Ag3OsO6 in R-3 was studied in DFT-r2SCAN, where its magnetic moment equals 1.0 μB/formula unit.